Interstitial O in amorphous La2O3 (mean over sites) was studied in HSE06 (remark: this method missed its lab check; a learned potential made the glass; only 2 of 4 sites gave a value), where its vertical trap level above the valence band edge for q = -2 → -1 equals 0.07 eV and its E_CBM − ε_vert(-2→-1) equals 4.72 eV.

CaGa4O7 [C2/c, no. 15] (under uniaxial strain of +0.5% in the [010] direction) was studied in r²SCAN, where its effective mass of electrons equals 0.37 m0.

Within r²SCAN+DMFT at 600 K with a fixed double counting, CrB-type MnB is found to have a relative DMFT spectral weight of the magnetic ions at the poorer gap edge (taken as 0 for no gap or a gap set by a wide band) of 0.00 %.

Within r²SCAN, CaIr2P2 [P3221, no. 154] is found to have a maximum longitudinal piezoelectric coefficient e33* of 1.13 C/m², a maximum longitudinal piezoelectric strain coefficient of 14.8 pC/N, a maximum shear piezoelectric coefficient d of 30.7 pC/N, a hydrostatic piezoelectric strain coefficient (magnitude) of 0.0 pC/N, a maximum g33 over all directions of 37.8 mV m/N and a largest squared thickness coupling factor of 1.8 %.

Within PBEsol+DMFT, the (110) face of pyroxene-type FeGeO3 (13.0 Å thick film) is found to have a largest local d moment surviving at long times in the paramagnet of 3.863 μ_B and a maximum short-time (τ = 0) d-shell moment of 3.883 μ_B.

Ti3GeO8 [C222] was studied in r²SCAN, of the electrons alone, at long wavelengths, where its double refraction equals 0.021 and its refractive index n equals 2.329.

Within r²SCAN+U, La3FeO6 [Cmc21] is found to have a r.m.s. amplitude of vibration of lanthanum parallel to the a axis at 298 K of 0.073 angstrom, a root-mean-square displacement of lanthanum atoms along b at 298 K of 0.075 angstrom, an rms displacement of La along c at 298 K of 0.071 angstrom, a r.m.s. amplitude of vibration of iron parallel to the a axis at 298 K of 0.082 angstrom, a root-mean-square displacement of iron atoms along b at 298 K of 0.075 angstrom and an rms displacement of Fe along c at 298 K of 0.064 angstrom.

Within r²SCAN, ordered In1.5Ga1.5Sn4 [Immm, no. 71] is found to have a spectral width of the hyperbolic regime of 0.00 eV and a ⟨ε2^inter⟩ (800–2500 nm) of 97.